Calculated properties

Crystal & Space group & System & Method & Lowest zone-center optical phonon frequency (negative if imaginary) [cm⁻¹] \\
\hline
Ba1 Ni2 O7 Pb2 & I4/mmm & in the unit cell of BaNi₂Sn₂O₇ & r²SCAN & 73.74 \\